DFT results

Compound	Space group	Functional	Result
Rb2CuVTe4	Fddd, no. 70	r2SCAN+rVV10	number of 5s electrons per tellurium atom in filled states 1.8; band center ε_5s − E_VBM of occupied Te states -10.60 eV; number of 5p electrons per tellurium atom in filled states 4.7; band center ε_5p − E_VBM of occupied Te states -2.10 eV
thiospinel Co2MnS4	-	r²SCAN	number of 3d electrons per cobalt atom in filled states 7.6; band center ε_3d − E_VBM of occupied Co states -1.51 eV; number of 3d electrons per manganese atom in filled states 5.3; band center ε_3d − E_VBM of occupied Mn states -2.66 eV; number of 3p electrons per sulfur atom in filled states 4.6; band center ε_3p − E_VBM of occupied S states -3.59 eV
RhBiP	P21/c, no. 14	r²SCAN	number of 4d electrons per rhodium atom in filled states 8.3; barycentre of the filled part of the Rh 4d band referenced to the Fermi energy -3.37 eV; number of 6s electrons per bismuth atom in filled states 1.8; barycentre of the filled part of the Bi 6s band referenced to the Fermi energy -11.13 eV; number of 6p electrons per bismuth atom in filled states 3.0; barycentre of the filled part of the Bi 6p band referenced to the Fermi energy -3.25 eV
Zr5As3S	P63/mcm, no. 193	r²SCAN	number of 3p electrons per sulfur atom in filled states 4.4; barycentre of the filled part of the S 3p band referenced to the Fermi energy -5.87 eV